Compound & Space group & System & Functional & Remark & Result \\
\hline
Ca3WO6 & C2/m, #12 & free carriers (electrons) & r2SCAN with spin–orbit coupling & - & Seebeck coefficient α for a doping density of 1e+18/cm³ at 600 K -716 uV/K; Seebeck coefficient α for a doping density of 1e+19/cm³ at 600 K -517 uV/K; Seebeck coefficient α for a doping density of 1e+20/cm³ at 600 K -321 uV/K; Seebeck coefficient α for a doping density of 1e+21/cm³ at 600 K -139 uV/K \\
ordered BaTe0.5Se0.5 & Pmmn, #59 & hole transport & HSE06 with spin–orbit coupling & - & Seebeck coefficient α for a doping density of 1e+18/cm³ at 600 K 596 uV/K; Seebeck coefficient α for a doping density of 1e+19/cm³ at 600 K 401 uV/K; Seebeck coefficient α for a doping density of 1e+20/cm³ at 600 K 224 uV/K; Seebeck coefficient α for a doping density of 1e+21/cm³ at 600 K 85 uV/K \\
HfPN3 & C2/c, #15 & free carriers (electrons) & HSE06 with spin–orbit coupling & - & Seebeck coefficient α for a doping density of 1e+18/cm³ at 600 K -677 uV/K; Seebeck coefficient α for a doping density of 1e+19/cm³ at 600 K -479 uV/K; Seebeck coefficient α for a doping density of 1e+20/cm³ at 600 K -281 uV/K; Seebeck coefficient α for a doping density of 1e+21/cm³ at 600 K -89 uV/K \\
ZnS & P3m1, #156 & hole transport & HSE06 with spin–orbit coupling & - & Seebeck coefficient α for a doping density of 1e+21/cm³ at 600 K 109 uV/K \\
ScVO4 & Cmcm, #63 & free carriers (electrons) & r2SCAN with spin–orbit coupling & - & Seebeck coefficient α for a doping density of 1e+18/cm³ at 600 K -633 uV/K; Seebeck coefficient α for a doping density of 1e+19/cm³ at 600 K -436 uV/K; Seebeck coefficient α for a doping density of 1e+20/cm³ at 600 K -246 uV/K; Seebeck coefficient α for a doping density of 1e+21/cm³ at 600 K -106 uV/K \\
BaMg2Ti2O7 & Imm2, #44 & hole transport & r2SCAN with spin–orbit coupling & - & Seebeck coefficient α for a doping density of 1e+18/cm³ at 600 K 727 uV/K; Seebeck coefficient α for a doping density of 1e+19/cm³ at 600 K 528 uV/K; Seebeck coefficient α for a doping density of 1e+20/cm³ at 600 K 330 uV/K; Seebeck coefficient α for a doping density of 1e+21/cm³ at 600 K 138 uV/K \\
3R-Ta2CS2 & R-3m & holes & r2SCAN with spin–orbit coupling & The undoped crystal's own electrons and holes change the coefficient by 10 μV/K or more up to 10²¹ per cm³ at 300 K, up to 10²¹ at 600 K and up to 10²¹ at 900 K, and the second set's often at heavier doping and lower temperature too. Those values, of which some even have their sign reversed, hang on the overlap, and on giving electrons and holes the same relaxation time. r2SCAN can close a real gap & Seebeck coefficient α for a doping density of 1e+18/cm³ at 600 K -18 uV/K; Seebeck coefficient α for a doping density of 1e+20/cm³ at 600 K -19 uV/K; Seebeck coefficient α for a doping density of 1e+21/cm³ at 600 K -20 uV/K \\
brannerite-type MgV2O6 & C2/m, #12 & hole transport & r2SCAN with spin–orbit coupling & - & Seebeck coefficient α for a doping density of 1e+18/cm³ at 600 K 794 uV/K; Seebeck coefficient α for a doping density of 1e+19/cm³ at 600 K 596 uV/K; Seebeck coefficient α for a doping density of 1e+20/cm³ at 600 K 398 uV/K; Seebeck coefficient α for a doping density of 1e+21/cm³ at 600 K 203 uV/K \\
InOCl & Pmmn, #59 & hole transport & HSE06 with spin–orbit coupling & - & Seebeck coefficient α for a doping density of 1e+18/cm³ at 600 K 788 uV/K; Seebeck coefficient α for a doping density of 1e+19/cm³ at 600 K 589 uV/K; Seebeck coefficient α for a doping density of 1e+20/cm³ at 600 K 391 uV/K; Seebeck coefficient α for a doping density of 1e+21/cm³ at 600 K 194 uV/K \\
cotunnite HfO2 & Pnma & holes & r2SCAN with spin–orbit coupling & - & Seebeck coefficient α for a doping density of 1e+18/cm³ at 600 K 772 uV/K; Seebeck coefficient α for a doping density of 1e+19/cm³ at 600 K 575 uV/K; Seebeck coefficient α for a doping density of 1e+20/cm³ at 600 K 380 uV/K; Seebeck coefficient α for a doping density of 1e+21/cm³ at 600 K 203 uV/K \\
La2S3 & Pnma & holes & r2SCAN with spin–orbit coupling & The undoped crystal's own electrons and holes change the coefficient by 10 μV/K or more up to 10¹⁸ per cm³ at 900 K, and the second set's often at heavier doping and lower temperature too. Those values hang on the gap, and on giving electrons and holes the same relaxation time. r2SCAN usually makes a gap too narrow. HSE06 gives these bands a gap of 1.68 eV & Seebeck coefficient α for a doping density of 1e+18/cm³ at 600 K 716 uV/K; Seebeck coefficient α for a doping density of 1e+19/cm³ at 600 K 518 uV/K; Seebeck coefficient α for a doping density of 1e+20/cm³ at 600 K 324 uV/K; Seebeck coefficient α for a doping density of 1e+21/cm³ at 600 K 145 uV/K \\
Te2Se & R3m, #160 & free carriers (electrons) & HSE06 with spin–orbit coupling & - & Seebeck coefficient α for a doping density of 1e+18/cm³ at 600 K -245 uV/K; Seebeck coefficient α for a doping density of 1e+19/cm³ at 600 K -232 uV/K; Seebeck coefficient α for a doping density of 1e+20/cm³ at 600 K -153 uV/K \\